First-principles data

Formula & Symmetry & Case & Theory & Remark & Formation enthalpy [eV/atom] \\
\hline
Sr3Ag2Cu2P4 & #164 & - & optB88-vdW & doubtful: it includes the strain energy of another functional's geometry & -0.6 \\
AgHfIrS4 & #46 & - & r²SCAN+rVV10 & - & -1.0 \\
KGeON & #29 & - & r2SCAN meta-GGA & - & -1.2 \\
Pb2CrCl6 & #14 & - & r²SCAN+U+rVV10 & - & -1.3 \\
Li3NiAl2O6 & #2 & - & r²SCAN+U & - & -2.5 \\
Zn2SiGeP4 & Pc & 2 + 2 superlattice & DFT (PBEsol) & - & -0.2 \\
U4Os7Si6 & #139 & - & r2SCAN meta-GGA & - & -0.6 \\
V5C2 & #12 & - & r2SCAN meta-GGA & - & -0.4 \\
Y2Ir3Cu & #166 & - & r2SCAN meta-GGA & - & -0.7 \\
Hf3S2Se2Te2 & #156 & - & TM & doubtful: it includes the strain energy of another functional's geometry & -1.3 \\
InAl4P4As & #160 & - & BEEF-vdW & - & -0.5 \\
K2Pb4Si8O21 & #2 & - & r2SCAN meta-GGA & - & -2.6 \\